r2SCAN gives Be₅CaP₄ (space group No. 10) a unit cell volume of 292.6 Å³ and a number of formula units Z of 2. PBEsol gives CaF₂I₂Sr (space group No. 166) a unit cell volume (hexagonal axes) of 501.5 Å³ and a number of formula units Z of 3. r2SCAN predicts that Al₂ErSi₂ (space group No. 164) has a cell volume (Z = 1) of 98.05 Å³. r2SCAN+D4 predicts that Al₃As₂InSb₂ (space group No. 8) has a volume of the conventional unit cell of 433.2 Å³ and a number of formula units Z of 2. PBE+D3 predicts that Ag₁₁KO₁₆V₄ (space group No. 61) has a volume of the conventional unit cell (128 atoms) of 1830 Å³. r2SCAN+rVV10 gives DyRb₂S₄Y (space group No. 10) a unit cell volume of 215.3 Å³ and a number of atoms in the cell of 8. r2SCAN+rVV10 predicts that Ag₂Pd (space group No. 12) has a cell volume of 193.0 Å³ and a number of atoms in the cell of 12. r2SCAN+rVV10 predicts that CIn₃₂P₃₁ (space group No. 215) has a unit-cell volume (Z = 1) of 1609 Å³. PBEsol gives Ag₂Ga₄HgY₂Zn (space group No. 21) a conventional cell volume of 380.6 Å³ and a number of formula units Z of 2. optB88-vdW gives CaCuO₂ (space group No. 59) (remark: doubtful: it relaxed to a cell whose proportions differ from the given one's by over 8%) a volume of the unit cell of 94.00 Å³, a number of atoms in the cell of 8 and a volume per atom of 11.75 Å³. r2SCAN+rVV10 gives CdHgTe₂ (space group No. 84) a volume of the conventional unit cell of 281.0 Å³, a number of formula units Z of 2 and a volume per atom of 35.12 Å³. r2SCAN predicts that BiCm₃O₃ (space group No. 12) has a unit cell volume of 573.2 Å³, a number of atoms in the cell of 28 and a volume per atom of 20.47 Å³. r2SCAN gives W3Sn (space group P4/nmm) a unit cell volume of 147.2 Å³ and a number of atoms in the cell of 8. PBE predicts that CGeSi₈Sn₆ (space group No. 38) has a unit cell volume (Z = 2) of 771.9 Å³. EAM (force field) gives Al₂Cu₃NiTi₂ (space group No. 224) a unit cell volume (16 atoms) of 228.9 Å³. N12 gives Sr2Ag3Al (space group Cm) a unit cell volume (12 atoms) of 297.3 Å³.